Calculated properties

Cs₂F₆PbSn (R3); r²SCAN+rVV10; calculated density: 5.47 g cm⁻³; E_hull (compound itself excluded from the hull): 51 meV/atom; cohesive energy of the solid: 4.06 eV/atom
CH3Cl (Cmc21); r²SCAN+rVV10; magnetic moment per atom: 0.0 Bohr magnetons per atom
La₂O₂Se (P3̄m1), +0.75% uniaxial deformation along [0001]; PET-MAD-S 1.6 (machine-learned potential); mean phonon thermal conductivity κph at a temperature of 300 K: 8.134 W m-1 K-1; κ_lat ⊥ c at 300 K: 8.547 W m-1 K-1; phonon thermal conductivity along the c-axis at 300 K: 7.310 W m-1 K-1; mean κ_lat of the monoisotopic crystal at T = 300 K: 8.300 W m-1 K-1
ordered CoTe₀.₅S₀.₅ (Pmmn); r²SCAN+rVV10; E_f: -0.2 eV/atom
CsNdS₂ (P6₃/mmc); r²SCAN+rVV10 (remark: 4f moments left out); magnetic moment per atom: 0.0 Bohr magnetons per atom
ordered Cs₀.₂₅Rb₀.₇₅Br (Pm3̄m); r²SCAN0; calculated electronic band gap: 6.4 eV
Al₂SrTe₄ (I422); r²SCANh; calculated minimum vertical gap between the valence and conduction bands: 2.51 eV; calculated density: 4.58 g cm⁻³
Ta2V2TeSe7, sheet; HSE06 hybrid DFT; calculated electronic band gap: 0.0 eV
BGaP₂ (P3m1), (0001) plane strained biaxially by +2%; DFT (PBEsol); average volume per atom: 16 Å^3/atom
GeLi₂N₂ (P2₁/c); r²SCAN+rVV10; modulus of elasticity in shear: 49 GPa; Young's modulus: 126 GPa
ordered HfSe₀.₅S₁.₅ (P3̄m1); HSE06 hybrid DFT; calculated minimum vertical gap between the valence and conduction bands: 1.58 eV
BNNa (Pma2); r²SCAN+rVV10; E_f: -0.9 eV/atom
AsCsF₄ (Cc); r2SCAN meta-GGA; E_f: -2.6 eV/atom
AlSiYb (Cmcm); r2SCAN meta-GGA; average volume per atom: 19 Å^3/atom
PbS₄Sc₃ (Pm3̄m); DFT-LDA; bulk modulus B: 97 GPa
Li₃Pd₂Si₂Zn (R3m); r2SCAN meta-GGA; calculated density: 5.63 g cm⁻³; E_hull (compound itself excluded from the hull): 32 meV/atom; cohesive energy of the solid: 3.46 eV/atom; DOS(EF): 0.28 per eV per atom
AsPdSb (P2₁3); r²SCAN+rVV10; E_f: -0.3 eV/atom
BeIr (Cmcm), (021) face; DFT (PBE); electron work function: 4.6 eV
BeZnSe2 (P3m1); PET-MAD-S 1.6 (machine-learned potential); E_f: -0.9 eV/atom
CsAu (Pm-3m), -3.6% uniaxial strain along [001]; DFT (PBEsol); minimum optical phonon frequency ω_min at the Γ point (imaginary modes negative): 60.50 1/cm
NiPdSb₂ (P3̄m1); DFT (PBEsol); calculated density: 9.19 g cm⁻³; DOS(EF): 0.46 per eV per atom
HgO₄U (R3̄m); r²SCAN+D4; calculated density: 10.73 g cm⁻³; E_hull (compound itself excluded from the hull): 30 meV/atom
H₄O₄P₂Zn (Pmma); r2SCAN meta-GGA; E_f: -1.2 eV/atom
AlRh (P6₃/mmc); r2SCAN meta-GGA; density of states N(E) averaged over approximately EF ± 0.2 eV: 0.642 states/eV per atom; arithmetic mean of the Voigt and Reuss shear moduli: 73.80 GPa; E_VRH: 196.0 GPa; C11: 280.5 GPa; C12: 102.8 GPa; C13: 154.9 GPa
NiFeF6 (P-1); r²SCAN+U; calculated density: 4.08 g cm⁻³
Ca₆Cu₂Mg (Immm); r2SCAN meta-GGA; magnetic moment per atom: 0.0 Bohr magnetons per atom
BrHSr (P4/nmm); DFT (PBEsol); C44: 26.72 GPa; highest Γ-point phonon frequency of the simulation cell: 916.8 1/cm; isotropic Poisson ratio (VRH): 0.250; vL (polycrystal): 3.923 km s⁻¹; transverse elastic wave velocity in the polycrystal: 2.264 km s⁻¹; elastic-constant Debye temperature TD: 271.8 K
Se₂YZr (R3̄m), wavelength: 633, thickness: 10; DFT (PBEsol); minimum ħω_p over polarizations: 5.14 eV; reflectivity R(λ = 633 nm): 73 %; −ε′/ε″ (633 nm): 1.53; lightness L*: 83; colour coordinate a*: 0.00; b*: 23
InGa4AlSb6 (P3m1), Si substituting for Ga (site 3 of 4), 1 in 12; DFT (PBEsol); a: 4.407 Å; lattice constant c: 21.30 Å; avg. dopant–NN distance (4 neighbors): 2.651 Å; relative change in volume per atom: 0.347 %
Te₃Ti (P2₁/m); rev-vdW-DF2; calculated density: 6.18 g cm⁻³; E_hull (compound itself excluded from the hull): 118 meV/atom; DOS(EF): 0.67 per eV per atom
CuFeI₄ (I222); r²SCAN+rVV10; largest local moment: 3.62 μB; μ_0M_s: 0.00 T; ferromagnetic stabilization energy relative to the lowest competing magnetic order: -19 meV per magnetic atom
CuHfSn (P6₃mc); r2SCAN meta-GGA; magnetic moment per atom: 0.0 Bohr magnetons per atom